Simulation summary

| compound | space group | theory | states at the Fermi level [per eV per atom] |
|---|---|---|---|
| Hg2MgLi3 | P-3m1 | r²SCAN | 0.29 |
| Sc4AlC2Sb | P-6m2 | r²SCAN | 0.27 |